Simulation summary

Sc3AlO6 (R-3) by DFT-r2SCAN → cell volume V (hexagonal axes) 659.1 Å³, number of formula units Z 6, volume per atom 10.98 Å³
YInO2 (No. 66) by MACE-MPA-0 (machine-learned potential) → cell volume V 237.4 Å³, number of formula units Z 4, volume per atom 14.84 Å³
TiMnNaI7 (No. 36) by DFT-PBE → cell volume V 2448 Å³, number of atoms in the cell 40
Ga2CoRu (No. 123) by DFT (LDA) → cell volume V 48.83 Å³, number of formula units Z 1, volume per atom 12.21 Å³